We ran DFT-r2SCAN on Pd2VTe4 (C2/m) and found that its states at the Fermi level per eV per atom of its element (Pd 4d) is 0.43, its states at the Fermi level per eV per atom of its element (V 3d) is 0.81, its states at the Fermi level per eV per atom of its element (Te 5s) is 0.032 and its states at the Fermi level per eV per atom of its element (Te 5p) is 0.47.
When Ca₂Cu (Pnma) is calculated with DFT-r2SCAN, the states at the Fermi level per eV per atom of its element (Ca 3d) is 0.61 and the states at the Fermi level per eV per atom of its element (Cu 3d) is 0.048.
When YSc2O4 (Cmcm) is calculated with DFT-r2SCAN, the states at the Fermi level per eV per atom of its element (Y 4d) is 0.26, the states at the Fermi level per eV per atom of its element (Sc 3d) is 0.32 and the states at the Fermi level per eV per atom of its element (O 2p) is 0.021.
When CaCr6S8 (R-3) is calculated with DFT-r2SCAN, the states at the Fermi level per eV per atom of its element (Ca 3d) is 0.013, the states at the Fermi level per eV per atom of its element (Cr 3d) is 0.16 and the states at the Fermi level per eV per atom of its element (S 3p) is 0.032.
We ran DFT-r2SCAN on SnTi₆Zn (Pm3̄) and found that its states at the Fermi level per eV per atom of its element (Ti 3d) is 1.23, its states at the Fermi level per eV per atom of its element (Zn 3d) is 0.029, its states at the Fermi level per eV per atom of its element (Sn 5s) is 0.020 and its states at the Fermi level per eV per atom of its element (Sn 5p) is 0.25.
We ran DFT-r2SCAN on CrPt₁₄W (P4/mmm) and found that its states at the Fermi level per eV per atom of its element (W 5d) is 0.78, its states at the Fermi level per eV per atom of its element (Cr 3d) is 0.90 and its states at the Fermi level per eV per atom of its element (Pt 5d) is 0.89.
When In₄Mg₂Sr₃ (C2/m) is calculated with DFT-r2SCAN, the states at the Fermi level per eV per atom of its element (Sr 4d) is 0.47, the states at the Fermi level per eV per atom of its element (In 5s) is 0.020 and the states at the Fermi level per eV per atom of its element (In 5p) is 0.59.
When Co₅CuGa₆ (P2/m) is calculated with DFT-r2SCAN, the states at the Fermi level per eV per atom of its element (Co 3d) is 0.49, the states at the Fermi level per eV per atom of its element (Cu 3d) is 0.11, the states at the Fermi level per eV per atom of its element (Ga 4s) is 0.019 and the states at the Fermi level per eV per atom of its element (Ga 4p) is 0.13.
When Ge₂MgTm₂ (P4/mbm) is calculated with DFT-r2SCAN, the states at the Fermi level per eV per atom of its element (Tm 5d) is 0.41, the states at the Fermi level per eV per atom of its element (Ge 4s) is 0.003 and the states at the Fermi level per eV per atom of its element (Ge 4p) is 0.13.
When GaPd₈ (I4/mmm) is calculated with DFT-r2SCAN, the states at the Fermi level per eV per atom of its element (Pd 4d) is 1.23, the states at the Fermi level per eV per atom of its element (Ga 4s) is 0.11 and the states at the Fermi level per eV per atom of its element (Ga 4p) is 0.16.